CdCa (R-3m)
functional: optB88-vdW
remark: doubtful: it relaxed to a cell whose proportions differ from the given one's by over 8%
unit cell volume (hexagonal axes): 190.5 Å³
number of formula units Z: 3

C6H6N2OS2 (P21)
functional: rVV10
unit cell volume (Z = 2): 381.7 Å³
volume per atom: 11.23 Å³

B2 TlBr
functional: SCAN
unit cell volume: 62.86 Å³
number of formula units Z: 1
volume per atom: 31.43 Å³

Ba<sub>5</sub>OSe<sub>4</sub> (I4/mmm)
functional: SevenNet-l3i5 (machine-learned potential)
unit cell volume (20 atoms): 691.2 Å³

LaLi<sub>3</sub>As<sub>2</sub> (P-3m1)
functional: LAK
unit cell volume: 118.7 Å³
number of atoms in the cell: 6

AlInCu<sub>2</sub>Te<sub>4</sub> (I-4)
functional: HSE06 hybrid DFT
unit cell volume: 465.6 Å³
number of formula units Z: 2
volume per atom: 29.10 Å³

MgNa<sub>2</sub>SiSe<sub>4</sub> (I-42m)
functional: GGA-PBEsol
unit cell volume: 361.6 Å³
number of atoms in the cell: 16
volume per atom: 22.60 Å³

C4Cl3CoO4Sn (R3)
functional: MACE-MPA-0+D3(BJ) (machine-learned potential)
unit cell volume (hexagonal axes): 807.6 Å³
number of formula units Z: 3